{"compound": "Y2FeGaC", "space_group": "P4/mmm, tetragonal", "method": "DFT (r2SCAN)", "plasma frequency ωp [eV]": 2.96, "√⟨v_F²⟩ [×10⁵ m/s]": 3.95, "product of electrical resistivity ρ and carrier mean free path λ [×10⁻¹⁶ Ω m²]": 23.0, "min. plasma freq. [eV]": 2.95, "maximum plasma energy ħω_p [eV]": 3.00, "electrical resistivity times electron mean free path (ρ·λ) for transport along the best axis [×10⁻¹⁶ Ω m²]": 22.7}
{"compound": "Ca2TaWO6", "space_group": "P21/c, monoclinic", "method": "r2SCAN+U", "∂Eg/∂p [meV/GPa]": -13.6, "computed slope of Eg versus the natural logarithm of volume [eV]": 2.41, "computed aV (lowest direct gap) [eV]": 2.25, "slope of ln(magnetic moment) vs. ln(volume)": 0.19, "K [GPa]": 177}
{"compound": "MgHg2CdTe4", "space_group": "I-42m, tetragonal", "method": "HSE06+SOC", "intrinsic conductivity per unit relaxation time (σ/τ) at T = 600 K [×10¹⁸ per Ω m s]": 0.00082, "intrinsic conductivity per unit relaxation time (σ/τ) at T = 900 K [×10¹⁸ per Ω m s]": 0.023}
{"compound": "YbOBr (ytterbium oxybromide)", "space_group": "P4/nmm, tetragonal", "system": "at 600 kelvin", "method": "r2SCAN+rVV10", "ω at 50% κph accumulation (100 nm grains) [cm⁻¹]": 87, "ω at 90% κph accumulation (100 nm grains) [cm⁻¹]": 465}
{"compound": "LaPtIn", "space_group": "P-62m, hexagonal", "system": "(10-11) face", "method": "DFT (r2SCAN)", "surface energy σ [J/m²]": 1.12}
{"compound": "Ba4SrIn5Sn", "space_group": "P-6m2", "method": "DFT (r2SCAN)", "spectral width of the indefinite-permittivity range [eV]": 0.00, "average interband contribution to Im(ε) in the 800–2500 nm range": 25}
{"compound": "InAl2SbAs2", "space_group": "Cm, monoclinic", "method": "AFQMC", "cohesive energy Ec [eV atom⁻¹]": 3.510}
{"compound": "K3CuZn2F9", "space_group": "C2/m, monoclinic", "method": "DFT (r2SCAN)", "convex hull distance ΔE_hull [meV per atom]": 13, "cohesive energy Ec [eV atom⁻¹]": 3.83, "density ρ [g/cm3]": 4.04}
{"compound": "NdGa3(BO3)4", "space_group": "R32", "system": "F on O's site, site 9e at 0.85 0 0.5", "method": "r2SCAN with HSE06 band edges", "remark": "further charges may be stable; 4f levels left out", "transition level (−/+) above Ev [eV]": 5.12, "transition level (−/+) below Ec [eV]": 1.52}
{"compound": "Li6MgCl8", "space_group": "P-42m, tetragonal", "system": "temperature: 300", "method": "DFT (r2SCAN)", "phonon thermal conductivity κph in the direction where it is highest, from the Boltzmann equation with r2SCAN at 300 K [W/mK]": 3.46, "isotope-pure κph at T = 300 K, averaged over directions (BTE, r2SCAN) [W/mK]": 3.50, "Γ_4ph/Γ_total of heat-carrying phonons at 300 K (r2SCAN, BTE) [%]": 19.0, "phonon mean free path at 50% cumulative lattice thermal conductivity at 300 K (BTE, r2SCAN) [nm]": 15.0, "κL along a at 300 K (BTE, r2SCAN) [W/mK]": 3.40, "lattice contribution to the thermal conductivity along b at 300 K (Boltzmann transport, r2SCAN meta-GGA) [W/mK]": 3.40}
{"compound": "Y5IrAu2", "space_group": "Pbam, orthorhombic", "method": "DFT (r2SCAN)", "density of states at the Fermi energy including spin-orbit interaction [per eV per atom]": 0.71}
{"compound": "CaLaON", "space_group": "P4/mmm", "system": "holes", "method": "r2SCAN+SOC", "remark": "The undoped crystal's own electrons and holes change the coefficient by 10 μV/K or more up to 10¹⁹ per cm³ at 600 K and up to 10²⁰ at 900 K, and the second set's often at heavier doping and lower temperature too. Those values, of which some even have their sign reversed, hang on the gap, and on giving electrons and holes the same relaxation time. r2SCAN usually makes a gap too narrow. HSE06 gives these bands a gap of 0.90 eV", "S at carrier concentration 1e+18 cm⁻³ and T = 600 K [μV K⁻¹]": -8, "S at carrier concentration 1e+19 cm⁻³ and T = 600 K [μV K⁻¹]": 310, "S at carrier concentration 1e+20 cm⁻³ and T = 600 K [μV K⁻¹]": 209, "S at carrier concentration 1e+21 cm⁻³ and T = 600 K [μV K⁻¹]": 93}
{"compound": "ScNi2Al5", "space_group": "I4/mmm", "method": "DFT (r2SCAN)", "imaginary part of the interband dielectric function at 3 eV": 18, "imaginary part of the interband dielectric function at 5 eV": 9.4}
{"compound": "Ni4Pd5", "space_group": "I4/mmm", "method": "r2SCAN+SOC", "Ni orbital moment for magnetization along the c axis [μ_B]": 0.065, "m_orb(Ni) for M ∥ a [μ_B]": 0.065}
{"compound": "CsBaSr2Ge4", "space_group": "Cmm2, orthorhombic", "method": "DFT (r2SCAN)", "density ρ [g/cm3]": 4.29, "energy above the lowest-energy combination of other phases [meV per atom]": 80, "cohesive energy Ec [eV atom⁻¹]": 3.27, "DOS at the Fermi level [per eV per atom]": 0.16}
{"compound": "La4FeSb2Se10", "space_group": "Pbcm", "method": "r2SCAN+rVV10", "conduction-band effective mass along c [m_e]": 0.78, "me* along b [m_e]": 6.2, "electron effective mass along the a axis [m_e]": 7.6}
{"compound": "Cu2Al5", "space_group": "C2/c", "method": "DFT (r2SCAN)", "electric field gradient Vzz at Cu [×10²¹ V/m²]": 1.19, "Cu-site field-gradient asymmetry parameter": 0.76, "magnitude of e²qQ/h at the Cu site [MHz]": 6.31, "frequency of the uppermost Cu NQR line [MHz]": 3.44}
{"compound": "galena (PbS)", "space_group": "Fm-3m", "system": "N on S's site, in the growth that favours it most", "method": "r2SCAN+rVV10 with HSE06 band edges", "charge-state +1 formation energy (EF at the VB maximum) [eV]": 3.77, "charge-state 0 formation energy (EF at the VB maximum) [eV]": 3.25, "charge-state -1 formation energy (EF at the VB maximum) [eV]": 3.25}
{"compound": "LaYTeO6", "space_group": "P-31c, trigonal", "method": "r2SCAN shifted to the HSE06 gap", "photon energy at which the direct absorption coefficient reaches 1 μm⁻¹ [eV]": 5.39, "computed absorption onset energy minus bandgap [eV]": 0.21, "photon energy at which the direct absorption coefficient reaches 10 μm⁻¹ [eV]": 5.78, "linear absorption coefficient (direct transitions, 589 nm) [per μm]": 0.00, "limiting efficiency of a 0.5-micrometre-thick solar cell based on the direct absorption spectrum [%]": 0.0}
{"compound": "Ni2FeSe4", "space_group": "C2/m, monoclinic", "system": "(001) face, terminated by half a plane of Ni over Se", "method": "DFT (r2SCAN)", "mean surface excess energy per unit area [J/m²]": 0.54, "mean direction-averaged surface stress (tensile positive) [N/m]": 1.1}
{"compound": "lanthanum titanium yttrium oxide glass (La0.53Ti0.35Y0.12O1.675)", "method": "DFT (r2SCAN)", "remark": "a learned potential made the glass", "low-frequency dielectric constant": 24.328}
{"compound": "Fr2KMnF6", "space_group": "I4/mmm, tetragonal", "method": "r2SCAN+SOC", "magnetocrystalline anisotropy energy per unit volume [MJ/m³]": 0.62, "magnetic anisotropy energy (MAE) [meV per magnetic atom]": 0.74, "magnetocrystalline anisotropy field μ₀H_A [T]": 6.4, "magnetic hardness parameter": 3.62, "theoretical limit of the magnetic energy product (BH)_max [kJ/m³]": 12, "spin magnetization [T]": 0.24}
{"compound": "Y4CuIn", "space_group": "P21/m, monoclinic", "method": "DFT (r2SCAN)", "n(Y 4d) per atom summed over filled states": 2.1, "occupied Y 4d band center relative to the Fermi level [eV]": -1.33, "n(Cu 3d) per atom summed over filled states": 9.7, "occupied Cu 3d band center relative to the Fermi level [eV]": -3.21, "n(In 5s) per atom summed over filled states": 1.2, "occupied In 5s band center relative to the Fermi level [eV]": -5.68}
{"compound": "Th3BiSb3", "space_group": "R3c", "system": "(21-31) surface", "method": "r2SCAN+rVV10", "surface energy σ [J/m²]": 1.16}